When KVO₂Cl in P2₁/m is calculated with r²SCAN+U shifted to the HSE06 gap, the n(0) is 1.71, the electronic dielectric constant is 2.91, the RI at 589 nm is 1.74, the static electronic birefringence is 0.115, the optical birefringence at 589 nm is 0.123 and the Abbe number is 28.

When Sr₇Ca₂Al₃O₁₂F₃ in P1 is calculated with r²SCAN shifted to the HSE06 gap, the n(0) is 1.75, the electronic dielectric constant is 3.08, the RI at 589 nm is 1.78, the static electronic birefringence is 0.008, the optical birefringence at 589 nm is 0.009 and the Abbe number is 53.

When Na₂UBr₆ in P3̄m1 is calculated with r²SCAN+U shifted to the HSE06 gap, the n(0) is 1.79, the electronic dielectric constant is 3.20, the RI at 589 nm is 1.84, the static electronic birefringence is 0.015, the optical birefringence at 589 nm is 0.017 and the Abbe number is 23.

When NaY₂TaO₆ in R3 is calculated with r²SCAN shifted to the HSE06 gap, the n(0) is 1.90, the electronic dielectric constant is 3.61, the RI at 589 nm is 1.93, the static electronic birefringence is 0.035, the optical birefringence at 589 nm is 0.038 and the Abbe number is 42.

We ran r²SCAN shifted to the HSE06 gap on Ag₂Sc₂GeO₆ in C2/m and found that its n(0) is 2.00, its electronic dielectric constant is 4.00, its RI at 589 nm is 2.05, its static electronic birefringence is 0.077, its optical birefringence at 589 nm is 0.085 and its Abbe number is 27.

When Pb₅S₂Br₆ in C2/m is calculated with r²SCAN shifted to the HSE06 gap with spin–orbit coupling, the n(0) is 2.52, the electronic dielectric constant is 6.35, the RI at 589 nm is 2.78, the static electronic birefringence is 0.089, the optical birefringence at 589 nm is 0.113 and the optical absorption edge at 1 μm⁻¹ (direct transitions only) is 2.43 eV.

We ran r²SCAN+rVV10 shifted to the HSE06 gap on C₁₈H₁₀Cl₂O₂S₂ in P1̄ and found that its n(0) is 2.11, its electronic dielectric constant is 4.44, its RI at 589 nm is 2.01, its static electronic birefringence is 0.916, its optical birefringence at 589 nm is 0.650 and its optical absorption edge at 1 μm⁻¹ (direct transitions only) is 2.01 eV.

When KTeS₃ in P1̄ is calculated with r²SCAN+rVV10 shifted to the HSE06 gap, the n(0) is 2.52, the electronic dielectric constant is 6.35, the RI at 589 nm is 2.83, the static electronic birefringence is 0.580, the optical birefringence at 589 nm is 0.899 and the optical absorption edge at 1 μm⁻¹ (direct transitions only) is 2.37 eV.

When ScMnAsO in P4/nmm is calculated with r²SCAN shifted to the HSE06 gap, the n(0) is 3.31, the electronic dielectric constant is 11.0, the RI at 589 nm is 4.26, the static electronic birefringence is 0.282, the optical birefringence at 589 nm is 0.101 and the optical absorption edge at 1 μm⁻¹ (direct transitions only) is 1.56 eV.

We ran r²SCAN shifted to the HSE06 gap on Rb2NaPdF6 in I4/mmm and found that its n(0) is 1.56, its electronic dielectric constant is 2.44, its RI at 589 nm is 1.59, its static electronic birefringence is 0.024, its optical birefringence at 589 nm is 0.019 and its Abbe number is 30.

When Rb₂PaNp₂Se₆ in C2/m is calculated with r²SCAN+rVV10 shifted to the HSE06 gap, the n(0) is 2.29, the electronic dielectric constant is 5.23, the RI at 589 nm is 2.65, the static electronic birefringence is 0.370, the optical birefringence at 589 nm is 0.900 and the optical absorption edge at 1 μm⁻¹ (direct transitions only) is 2.00 eV.

When Na₃Sm₂TmSe₆ in C2/m is calculated with r²SCAN+rVV10 shifted to the HSE06 gap, the n(0) is 2.38, the electronic dielectric constant is 5.66, the RI at 589 nm is 2.54, the static electronic birefringence is 0.137, the optical birefringence at 589 nm is 0.186 and the Abbe number is 11.

When Bi₂OSe₂ in Ibam is calculated with r²SCAN shifted to the HSE06 gap with spin–orbit coupling, the n(0) is 3.89, the electronic dielectric constant is 15.1, the RI at 589 nm is 4.86, the static electronic birefringence is 0.727, the optical birefringence at 589 nm is 1.324 and the optical absorption edge at 1 μm⁻¹ (direct transitions only) is 1.29 eV.

We ran r²SCAN+rVV10 shifted to the HSE06 gap on MoO2Cl2·H2O in Pmn21 and found that its n(0) is 2.03, its electronic dielectric constant is 4.11, its RI at 589 nm is 2.12, its static electronic birefringence is 0.212, its optical birefringence at 589 nm is 0.290 and its Abbe number is 13.

When Rb₅Zr₄F₂₁ in P2₁ is calculated with r²SCAN shifted to the HSE06 gap, the n(0) is 1.48, the electronic dielectric constant is 2.19, the RI at 589 nm is 1.49, the static electronic birefringence is 0.012, the optical birefringence at 589 nm is 0.012 and the Abbe number is 86.

When elpasolite Cs₂KFeF₆ is calculated with r²SCAN+U shifted to the HSE06 gap, the n(0) is 1.51, the electronic dielectric constant is 2.29, the RI at 589 nm is 1.52, the Abbe number is 68, the optical absorption edge at 1 μm⁻¹ (direct transitions only) is 6.41 eV and the calculated offset of the absorption onset above the band gap is 1.09 eV.

We ran r²SCAN shifted to the HSE06 gap on Cs₂OsH₇ in C2/c and found that its n(0) is 1.77, its electronic dielectric constant is 3.13, its RI at 589 nm is 1.87, its static electronic birefringence is 0.025, its optical birefringence at 589 nm is 0.165 and its optical absorption edge at 1 μm⁻¹ (direct transitions only) is 2.28 eV.

When Na₂Ga₃Sb₃ in Pnma is calculated with r²SCAN+rVV10 shifted to the HSE06 gap, the n(0) is 3.75, the electronic dielectric constant is 14.0, the RI at 589 nm is 5.04, the static electronic birefringence is 0.276, the optical birefringence at 589 nm is 0.205 and the optical absorption edge at 1 μm⁻¹ (direct transitions only) is 1.15 eV.

When Li₁₀N₃Br in P6̄m2 is calculated with r²SCAN shifted to the HSE06 gap, the n(0) is 2.05, the electronic dielectric constant is 4.20, the RI at 589 nm is 2.20, the static electronic birefringence is 0.004, the optical birefringence at 589 nm is 0.017 and the optical absorption edge at 1 μm⁻¹ (direct transitions only) is 2.95 eV.

We ran r²SCAN shifted to the HSE06 gap on CsCu₂H₃ in Cmcm and found that its n(0) is 2.10, its electronic dielectric constant is 4.43, its RI at 589 nm is 2.30, its static electronic birefringence is 0.390, its optical birefringence at 589 nm is 0.586 and its optical absorption edge at 1 μm⁻¹ (direct transitions only) is 2.65 eV.

We ran r²SCAN+rVV10 shifted to the HSE06 gap on TlReOCl₄ in C2/m and found that its n(0) is 3.06, its electronic dielectric constant is 9.36, its RI at 589 nm is 1.80, its static electronic birefringence is 1.816, its optical birefringence at 589 nm is 1.928 and its optical absorption edge at 1 μm⁻¹ (direct transitions only) is 1.08 eV.

We ran r²SCAN shifted to the HSE06 gap on K₂LiCoH₆ in P3̄m1 and found that its n(0) is 1.67, its electronic dielectric constant is 2.78, its RI at 589 nm is 1.70, its static electronic birefringence is 0.045, its optical birefringence at 589 nm is 0.052 and its Abbe number is 33.

We ran r²SCAN+rVV10 shifted to the HSE06 gap on Sr₂OSe in P2₁/c and found that its n(0) is 2.04, its electronic dielectric constant is 4.17, its RI at 589 nm is 2.11, its static electronic birefringence is 0.009, its optical birefringence at 589 nm is 0.011 and its Abbe number is 20.

When KNaCmTaO₅ in P4/nmm is calculated with r²SCAN shifted to the HSE06 gap, the n(0) is 1.86, the electronic dielectric constant is 3.46, the RI at 589 nm is 1.89, the static electronic birefringence is 0.011, the optical birefringence at 589 nm is 0.014 and the Abbe number is 42.

We ran r²SCAN shifted to the HSE06 gap on NiRhIO₆ in P3̄1c and found that its n(0) is 2.35, its electronic dielectric constant is 5.51, its RI at 589 nm is 2.47, its static electronic birefringence is 0.266, its optical birefringence at 589 nm is 0.324 and its Abbe number is 12.

We ran r²SCAN shifted to the HSE06 gap on NaP₂ in C2/m and found that its n(0) is 2.72, its electronic dielectric constant is 7.38, its RI at 589 nm is 3.09, its static electronic birefringence is 0.643, its optical birefringence at 589 nm is 0.836 and its optical absorption edge at 1 μm⁻¹ (direct transitions only) is 2.22 eV.

When Sr₄Mn₃O₁₀ in Cmce is calculated with r²SCAN+U shifted to the HSE06 gap, the n(0) is 2.15, the electronic dielectric constant is 4.61, the RI at 589 nm is 2.23, the static electronic birefringence is 0.078, the optical birefringence at 589 nm is 0.083 and the Abbe number is 18.

When Na₄CuAgAs₂ in C2/m is calculated with r²SCAN shifted to the HSE06 gap, the n(0) is 3.03, the electronic dielectric constant is 9.19, the RI at 589 nm is 3.04, the static electronic birefringence is 0.781, the optical birefringence at 589 nm is 1.195 and the optical absorption edge at 1 μm⁻¹ (direct transitions only) is 1.60 eV.

We ran r²SCAN shifted to the HSE06 gap on TlInF₃ in I4/mmm and found that its n(0) is 1.83, its electronic dielectric constant is 3.34, its RI at 589 nm is 1.88, its static electronic birefringence is 0.078, its optical birefringence at 589 nm is 0.101 and its Abbe number is 22.

We ran r²SCAN shifted to the HSE06 gap on LaCuOSe (lanthanum copper oxyselenide) in P4/nmm and found that its n(0) is 2.56, its electronic dielectric constant is 6.53, its RI at 589 nm is 2.73, its static electronic birefringence is 0.099, its optical birefringence at 589 nm is 0.142 and its optical absorption edge at 1 μm⁻¹ (direct transitions only) is 2.85 eV.

When Rb₃OF in C2/c is calculated with r²SCAN+rVV10 shifted to the HSE06 gap, the n(0) is 1.69, the electronic dielectric constant is 2.86, the RI at 589 nm is 1.91, the static electronic birefringence is 0.098, the optical birefringence at 589 nm is 0.303 and the optical absorption edge at 1 μm⁻¹ (direct transitions only) is 1.75 eV.

We ran r²SCAN+U shifted to the HSE06 gap on Mn3NpO6F2 in C2/m and found that its n(0) is 2.27, its electronic dielectric constant is 5.14, its RI at 589 nm is 2.53, its static electronic birefringence is 0.355, its optical birefringence at 589 nm is 0.532 and its optical absorption edge at 1 μm⁻¹ (direct transitions only) is 1.96 eV.